We ran r2SCAN+D4 on Bi2O3 in Fd-3m and found that its conventional cell volume (Z = 16) is 1395 Å³.
We ran MACE-MPA-0 (machine-learned potential) on tetragonal Ni2Ru4Sc3Hf3 in #139 and found that its conventional cell volume (Z = 2) is 397.4 Å³.
We ran MACE-MPA-0 (machine-learned potential) on tetragonal MoZrN2 in #123 and found that its conventional cell volume is 45.22 Å³ and its number of atoms in the cell is 4.
We ran r2SCAN+SOC on ZrTi3Nb2Sb2 in I4mm and found that its conventional cell volume is 302.4 Å³, its number of formula units Z is 2 and its volume per atom is 18.90 Å³.
We ran PET-OMat-S (machine-learned potential) on cubic Ga12Nb in #204 and found that its conventional cell volume is 467.0 Å³ and its number of formula units Z is 2.
We ran r2SCAN+rVV10 on monoclinic Sn4S2OSe3Te2 in #6 and found that its conventional cell volume is 306.3 Å³, its number of formula units Z is 1 and its volume per atom is 25.52 Å³.
We ran r²SCAN on tetragonal AgLiO2 in #127 and found that its conventional cell volume is 90.96 Å³ and its number of formula units Z is 2.
When Mg3Al in P63/mmc is calculated with CHGNet 0.3.0 (machine-learned potential), the conventional cell volume is 166.5 Å³, the number of formula units Z is 2 and the volume per atom is 20.82 Å³.
We ran r2SCAN+U on triclinic CrAuF6 in #2 and found that its conventional cell volume is 105.4 Å³ and its number of atoms in the cell is 8.
We ran Stillinger-Weber (force field) on rhombohedral Cd5SSe4 in #160 and found that its conventional cell volume (hexagonal axes) is 812.8 Å³ and its number of atoms in the cell is 30.
When monoclinic VAgCl6 in #15 is calculated with r2SCAN+rVV10, the conventional cell volume is 772.5 Å³, the number of atoms in the cell is 32 and the volume per atom is 24.14 Å³.
We ran r²SCAN on SrNbO3 in Imma and found that its conventional cell volume is 262.0 Å³, its number of formula units Z is 4 and its volume per atom is 13.10 Å³.
When wurtzite MgSe in #186 is calculated with r2SCAN+rVV10, the conventional cell volume (Z = 2) is 103.8 Å³ and the volume per atom is 25.96 Å³.
We ran r²SCAN on Th2PtSi3 in Imm2 and found that its conventional cell volume is 251.2 Å³, its number of formula units Z is 2 and its volume per atom is 20.93 Å³.
We ran rigid-ion Morse (force field) on MgZnSnO4 in Imma and found that its conventional cell volume (Z = 4) is 320.8 Å³ and its volume per atom is 11.46 Å³.
We ran SevenNet-0 (machine-learned potential) on hexagonal Al3Co2Ce in #191 and found that its conventional cell volume is 95.47 Å³ and its number of atoms in the cell is 6.